[rigid-ion Morse (force field)] tetragonal zirconium(IV) oxide (remark: doubtful: this method may have relaxed the cell to another structure than the given one): unit cell volume = 66.03 Å³, number of formula units Z = 2
[DFT (r2SCAN)] Lu₃MgCu₄Sn₄ intermetallic (P4̄3m, cubic): volume of the unit cell = 252.4 Å³, number of atoms in the cell = 12, volume per atom = 21.03 Å³
[DFT (r2SCAN)] HgCd₂O₃ (mercury cadmium oxide) (R3̄m, rhombohedral): unit-cell volume (hexagonal axes, 18 atoms) = 271.8 Å³, volume per atom = 15.10 Å³
[DFT (PBEsol)] W₂Mo₁₃ intermetallic (P1̄, triclinic): unit cell volume (Z = 1) = 230.6 Å³, volume per atom = 15.37 Å³
[DFT (PBEsol)] Sn5C3 (Cm): volume of the unit cell (16 atoms) = 320.1 Å³
[hybrid DFT (HSE06)] GaAlBAs3 (Cm): volume of the conventional unit cell (12 atoms) = 234.0 Å³
[DFT (PBEsol)] Cd₄Te₃Se (Amm2, orthorhombic): cell volume V = 549.6 Å³, number of formula units Z = 2
[DFT (PBEsol)] NbAlC (niobium aluminum carbide) (P4/nmm, tetragonal): conventional cell volume (Z = 2) = 78.48 Å³